DFT results

| crystal | symmetry | system | functional | remark | result |
|---|---|---|---|---|---|
| TaNb<sub>5</sub>N<sub>3</sub> | Cm | - | PET-OMat-S (machine-learned potential) | - | G<sub>H</sub> 103.2 GPa; isotropic Young's modulus in the Voigt–Reuss–Hill (VRH) scheme 271.6 GPa; Hill-averaged Poisson ratio 0.315; polycrystalline longitudinal sound velocity 6.438 km s⁻¹; aggregate shear-wave velocity V<sub>S</sub> 3.344 km s⁻¹; θ<sub>D</sub> from elastic constants 465.2 K |
| cubic SrTiO<sub>3</sub> | - | - | AM05 | the highest polar mode's | TO phonon frequency at Γ 524 cm⁻¹ |
| PdPt<sub>6</sub>Sb<sub>2</sub> | Immm | - | r²SCAN | - | ΔE<sub>f</sub> -0.14 eV atom⁻¹ |
| Ca2Pd3O8 | R-3m | at 600 K | r²SCAN | - | cubic anharmonic force as a percentage of the harmonic force at classical thermal displacements 19; percent 4-phonon contribution to τ⁻¹ of heat-carrying phonons 6; tunnelling contribution as a percentage of thermal conductivity 3 |